Calculated properties

## B2AsP (space group No. 160)
r2SCAN+rVV10 results
density: 4.20 g/cm³
decomposition energy ΔE_d (compound minus competing phases): 25 meV/atom
atomization energy per atom: 5.09 eV per atom

## Mg2CuAl3 (space group No. 166)
r2SCAN meta-GGA results
density: 3.16 g/cm³
decomposition energy ΔE_d (compound minus competing phases): 39 meV/atom
atomization energy per atom: 3.11 eV per atom
density of states at the Fermi level: 0.38 per eV per atom

## ordered ZnSe0.5S0.5 (space group No. 115)
DFT (PBEsol) results
density: 4.830 g/cm³
mean NN distance: 2.360 Å
average nearest-neighbor distance around Se (CN = 4): 2.424 Å
average nearest-neighbor distance around S (CN = 4): 2.339 Å

## RbBiTi2O6 (space group P4mm)
DFT (PBEsol) results
density: 6.32 g/cm³

## CdSnBi (space group No. 12)
r2SCAN meta-GGA results
density: 6.86 g/cm³
decomposition energy ΔE_d (compound minus competing phases): 47 meV/atom
atomization energy per atom: 2.16 eV per atom

## Ca2MgSnS4 (space group No. 123)
vdW-DF-cx results
density: 3.33 g/cm³
decomposition energy ΔE_d (compound minus competing phases): 68 meV/atom
density of states at the Fermi level: 0.01 per eV per atom

## CaIrGe3 (space group No. 107)
r2SCAN meta-GGA results
density: 7.67 g/cm³
decomposition energy ΔE_d (compound minus competing phases): 1 meV/atom
atomization energy per atom: 4.70 eV per atom
density of states at the Fermi level: 0.32 per eV per atom

## Cd3GaSb3 (space group No. 14)
r2SCAN+rVV10 results
density: 6.31 g/cm³
decomposition energy ΔE_d (compound minus competing phases): 45 meV/atom
atomization energy per atom: 2.26 eV per atom

## RhIrSi2 (space group No. 11), no spin
r2SCAN meta-GGA results
density: 10.52 g/cm³
atomization energy per atom: 6.27 eV per atom
density of states at the Fermi level: 0.345 per eV per atom

## ordered Sr0.5Ca0.5O (space group No. 166)
r2SCAN meta-GGA results
density: 4.30 g/cm³
decomposition energy ΔE_d (compound minus competing phases): 28 meV/atom
atomization energy per atom: 5.46 eV per atom

## Cs2RbBiCl6 (space group No. 148)
r2SCAN+rVV10 results
density: 3.54 g/cm³
decomposition energy ΔE_d (compound minus competing phases): 23 meV/atom
atomization energy per atom: 3.22 eV per atom

## Mn2PI (space group No. 187)
DFT (PBE) results
remark: not the ground state
density: 5.550 g/cm³
mean NN distance: 2.614 Å
a: 3.705 Å
lattice parameter c: 6.739 Å
⟨d_NN⟩ (Mn site, 4-fold coordination): 2.497 Å

## SrSc2O4 (space group No. 63)
r2SCAN+U results
density: 4.56 g/cm³
decomposition energy ΔE_d (compound minus competing phases): 31 meV/atom
experimental value: SrSc2O4 (Pnma): density 4.59 g/cm³

## Li2Pd (space group Fm-3m)
r2SCAN meta-GGA results
density: 3.79 g/cm³
decomposition energy ΔE_d (compound minus competing phases): 273 meV/atom
atomization energy per atom: 2.49 eV per atom
density of states at the Fermi level: 0.15 per eV per atom

## Rh2HfS6 (space group P-31m)
r2SCAN+D4 results
density: 5.70 g/cm³
decomposition energy ΔE_d (compound minus competing phases): 173 meV/atom
density of states at the Fermi level: 0.83 per eV per atom

## NdNiGa (space group P-62m)
DFT (PBE) results
density: 7.81 g/cm³
decomposition energy ΔE_d (compound minus competing phases): 17 meV/atom
density of states at the Fermi level: 0.91 per eV per atom